First-principles data

Compound & Symmetry & System & Method & Result \\
\hline
ZrTiCN & R3m, #160 & - & LDA & E$_{form}$ -1.53 eV per atom \\
chalcopyrite SnMgSb$_2$ & - & Sn$_{\mathrm{Sb}}$ defect & r2SCAN+rVV10 with HSE06 band edges & (0/−) thermodynamic transition level above the valence band edge 0.39 eV; (0/−) thermodynamic transition level below the conduction band edge 0.64 eV \\